First-principles data

LaTm3S6 in P21/m / DFT-r2SCAN (remark: 4f levels left out) / E_above_hull 0.0 meV atom⁻¹ / ρ$_{calc}$ 5.99 g/cm³
YbTaO4 in P2/c / DFT-r2SCAN / E_above_hull 0.0 meV atom⁻¹ / E$_{coh}$ 6.92 eV/atom / ρ$_{calc}$ 9.73 g/cm³ / spin-orbit-corrected formation energy per atom -3.380 eV/atom
Rb$_{6}$CaI$_{8}$ in R$\bar{3}$ / r2SCAN+rVV10 / E_above_hull 24 meV atom⁻¹ / E$_{coh}$ 2.98 eV/atom / ρ$_{calc}$ 3.79 g/cm³ / spin-orbit-corrected formation energy per atom -1.713 eV/atom
MnS2 in P63mc / r2SCAN+rVV10 / E_above_hull 0.0 meV atom⁻¹ / E$_{coh}$ 4.01 eV/atom / ρ$_{calc}$ 3.60 g/cm³; vs experimental value: MnS2 (Pa-3): density = 3.46 g/cm³
PbSnBrCl$_{3}$ in Cmcm / r2SCAN+rVV10 / E_above_hull 132 meV atom⁻¹ / E$_{coh}$ 3.12 eV/atom / ρ$_{calc}$ 4.09 g/cm³ / spin-orbit-corrected formation energy per atom -1.067 eV/atom
V$_{3}$O$_{2}$F$_{6}$ in P$\bar{1}$ / r2SCAN+U / E_above_hull 25 meV atom⁻¹ / ρ$_{calc}$ 3.89 g/cm³
La$_{2}$MgMoO$_{6}$ in P$\bar{1}$ / r2SCAN+U / E_above_hull 0.0 meV atom⁻¹ / ρ$_{calc}$ 6.47 g/cm³
Fe2SiS4 in Pnma / DFT-r2SCAN / E_above_hull 37 meV atom⁻¹ / E$_{coh}$ 4.29 eV/atom / ρ$_{calc}$ 3.49 g/cm³
BaCa$_{2}$PuCl$_{8}$ in P2/m / r2SCAN+rVV10 / E_above_hull 95 meV atom⁻¹ / E$_{coh}$ 4.39 eV/atom / ρ$_{calc}$ 3.42 g/cm³ / spin-orbit-corrected formation energy per atom -2.624 eV/atom
C14H12CdN4OS2 in C2/c / r2SCAN+rVV10 / E_above_hull 228 meV atom⁻¹ / E$_{coh}$ 4.94 eV/atom / ρ$_{calc}$ 1.91 g/cm³
Cs$_{2}$SrTa$_{6}$Cl$_{18}$ in R$\bar{3}$ / r2SCAN+rVV10 / E_above_hull 0.0 meV atom⁻¹ / E$_{coh}$ 4.74 eV/atom / ρ$_{calc}$ 5.13 g/cm³ / spin-orbit-corrected formation energy per atom -1.881 eV/atom
LiInThCl$_{6}$ in P$\bar{3}$1c / r2SCAN+rVV10 / E_above_hull 63 meV atom⁻¹ / E$_{coh}$ 4.13 eV/atom / ρ$_{calc}$ 3.48 g/cm³ / spin-orbit-corrected formation energy per atom -2.078 eV/atom
Na$_{2}$NiCoF$_{8}$ in Cmmm / r2SCAN+U / E_above_hull 27 meV atom⁻¹ / ρ$_{calc}$ 3.56 g/cm³
Cu2HfSeS2 in C2/m / DFT-r2SCAN / E_above_hull 18 meV atom⁻¹ / E$_{coh}$ 4.73 eV/atom / ρ$_{calc}$ 6.25 g/cm³ / spin-orbit-corrected formation energy per atom -0.962 eV/atom
Tl$_{2}$CeAcSe$_{4}$ in P2/m / r2SCAN+rVV10 / E_above_hull 21 meV atom⁻¹ / E$_{coh}$ 4.56 eV/atom / ρ$_{calc}$ 6.99 g/cm³ / spin-orbit-corrected formation energy per atom -1.563 eV/atom
RbGeI$_{3}$ in Pna2$_{1}$ / r2SCAN+rVV10 / E_above_hull 9 meV atom⁻¹ / E$_{coh}$ 2.73 eV/atom / ρ$_{calc}$ 4.40 g/cm³ / spin-orbit-corrected formation energy per atom -0.868 eV/atom
K$_{4}$PtO$_{4}$ in C2/m / DFT-r2SCAN / E_above_hull 0.0 meV atom⁻¹ / E$_{coh}$ 3.55 eV/atom / ρ$_{calc}$ 4.10 g/cm³ / spin-orbit-corrected formation energy per atom -1.288 eV/atom
FrRb$_{4}$Au$_{5}$ in P4/mmm / DFT-r2SCAN / E_above_hull 23 meV atom⁻¹ / ρ$_{calc}$ 7.22 g/cm³ / spin-orbit-corrected formation energy per atom -0.242 eV/atom
SrLaCuTe$_{2}$Se in Cmcm / r2SCAN+rVV10 / E_above_hull 51 meV atom⁻¹ / E$_{coh}$ 4.58 eV/atom / ρ$_{calc}$ 5.93 g/cm³ / spin-orbit-corrected formation energy per atom -1.570 eV/atom
SmDy$_{3}$S$_{6}$ in P2$_{1}$/m / DFT-r2SCAN (remark: 4f levels left out) / E_above_hull 0.0 meV atom⁻¹ / ρ$_{calc}$ 5.88 g/cm³
Ru$_{2}$O$_{2}$F$_{3}$ in C2/c / DFT-r2SCAN / E_above_hull 0.0 meV atom⁻¹ / E$_{coh}$ 4.61 eV/atom / ρ$_{calc}$ 6.22 g/cm³
Ba$_{3}$Fe$_{2}$IrO$_{9}$ in P6$_{3}$mc / r2SCAN+U / E_above_hull 0.0 meV atom⁻¹ / ρ$_{calc}$ 7.03 g/cm³ / spin-orbit-corrected formation energy per atom -2.209 eV/atom
Cs$_{3}$Pu$_{2}$HfTe$_{6}$ in C2/m / r2SCAN+rVV10 / E_above_hull 17 meV atom⁻¹ / E$_{coh}$ 3.96 eV/atom / ρ$_{calc}$ 6.51 g/cm³ / spin-orbit-corrected formation energy per atom -1.307 eV/atom
Mg$_{2}$SnO$_{4}$ in Pbam / DFT-r2SCAN / E_above_hull 43 meV atom⁻¹ / E$_{coh}$ 5.05 eV/atom / ρ$_{calc}$ 4.95 g/cm³ / spin-orbit-corrected formation energy per atom -2.464 eV/atom; vs experimental value: Mg2SnO4 (Fd-3m): density = 4.74 g/cm³